Computed values

* TaVTc2 [Fm-3m, #225]: r2SCAN meta-GGA volume 14.8 Å³ per atom
* Ca2MgP2 [Cmc21, #36]: r²SCAN+rVV10, with polar phonons by Feynman's polaron large-polaron mass m_pol (electrons) 0.455 m_0
* iron ludwigite (Fe3O2(BO3)) [Pbam, #55]: r²SCAN+U compression modulus 172 GPa
* Sr2FeAs2 [Ibam, #72]: r²SCAN+rVV10 mass density 4.83 g/cm³, E_coh per atom 3.99 eV atom⁻¹
* ScZrN2 [P4/mmm]: PBEsol with the coupling to phonons Sommerfeld constant γ 2.83 mJ/(mol K²)
* WMo3S8 [Pmm2, #25], +2.4% equibiaxial strain in (010): HSE06@PBE calculated VBM–CBM gap 1.08 eV
* Sc2Ge2O7 [I-42d]: HSE06 hybrid DFT calculated VBM–CBM gap 5.62 eV
* B2NP [P-4m2, #115]: DFT (PBE) mh* (harmonic average over directions) 0.280 m_0
* KAlS2 [I-4m2, #119]: r²SCANh magnetization M 0.00 Bohr magnetons per atom
* NaHfRuH6 [R3, #146]: r2SCAN meta-GGA E_hull (compound itself excluded from the hull) 60 meV per atom, DOS at the Fermi level 0.32 per eV per atom
* LaB6 [Pm-3m, #221], -1.6% equibiaxial strain in (001): PET-OMat-S (machine-learned potential) strain energy 7.866 meV per atom, average in-plane normal stress (+ tensile, − compressive) -8.120 GPa
* cubic PbZrO3: r2SCAN meta-GGA G 85 GPa, Young's modulus 219 GPa
* Rb2WO4 [C2/m]: r2SCAN meta-GGA calculated VBM–CBM gap 5.22 eV
* Mo2CAl [P-6m2, #187]: r2SCAN meta-GGA compression modulus 223 GPa
* InGeP [R3m, #160]: r2SCAN meta-GGA mass density 4.87 g/cm³, E_coh per atom 3.43 eV atom⁻¹
* hexagonal Li3Sb [P63/mmc]: BLYP+D3(BJ) mh* (harmonic average over directions) 0.508 m_0
* MgHfN2 [I41/amd, #141]: HSE06 hybrid DFT calculated smallest valence-to-conduction band separation at the same k-point 1.80 eV, mass density 8.59 g/cm³, E_hull (compound itself excluded from the hull) -148 meV per atom
* CaSc2O4 [Fd-3m, #227]: HSE06 hybrid DFT calculated VBM–CBM gap 5.57 eV
* InScN2 [R3m, #160]: SCAN CBM effective mass 0.22 m_0
* CsPd2Si2 [I4/mmm, #139]: DFT (PBE) mass density 5.19 g/cm³, E_coh per atom 3.79 eV atom⁻¹, DOS at the Fermi level 0.45 per eV per atom
* NbGe3 [I4/mmm, #139], with the lattice vectors of NbGa3: WC DOS near EF (about ±0.2 eV) 0.690 states/eV per atom, mean Fermi velocity ⟨vF⟩ 5.137 10⁵ m/s
* Ba3Au [Cmcm, #63]: DFT (PBEsol) magnetization M 0.00 Bohr magnetons per atom
* RbF·H2O [Pnma, #62]: r2SCAN meta-GGA magnetization M 0.00 Bohr magnetons per atom
* wurtzite MgO: r²SCAN+D4 ε(0) 5.7; vs experiment: MgO (Fm-3m): static permittivity 9.8 (bulk)
* W2Ru5SnB2 [P4/mbm, #127]: DFT (PBE) magnetization M 0.00 Bohr magnetons per atom
* WNiB2 [Pnma, #62]: DFT (PBE) magnetization M 0.00 Bohr magnetons per atom
* B2 VRu [Pm-3m]: PBE+SOC DOS near EF (about ±0.2 eV) 1.643 states/eV per atom, mean Fermi velocity ⟨vF⟩ 2.907 10⁵ m/s
* NaHg2TaBr6 [Fm-3m, #225]: r²SCAN+rVV10 mass density 5.74 g/cm³, E_hull (compound itself excluded from the hull) 113 meV per atom, E_coh per atom 2.84 eV atom⁻¹
* LaLuSc4Ru2 [Cm, #8]: r2SCAN meta-GGA (remark: the magnetic order is undecided) maximum on-site magnetic moment 0.06 μB, saturation magnetization 0.02 T, modulus of the electron spin polarization P(EF) 4 %, energy of the lowest non-ferromagnetic order relative to the ferromagnetic state 0.4 meV per magnetic atom
* SrPt2Cd4 [P42/mnm, #136]: r2SCAN meta-GGA highest Γ-point phonon frequency without LO–TO splitting 160 cm^-1, wavenumber of the softest optical phonon 42 cm^-1, vibrational frequency of strontium moving in phase with its own copies 90 cm^-1
* Ti2CuAl [I4/mmm, #139]: PET-OMat-S (machine-learned potential) softest optical mode frequency at q = 0 (negative if unstable) 158.9 cm^-1
* CoCuAl2 [Fm-3m, #225]: DFT (PBEsol) elastic stiffness constant C44 120.4 GPa, ħω_p (directional average) 6.204 eV, ⟨ρλ⟩ (orientational average) 7.895 10⁻¹⁶ Ω m², Voigt-Reuss-Hill Poisson ratio ν_VRH 0.310, isotropic aggregate VP 6.475 km/s, isotropic aggregate VS 3.395 km/s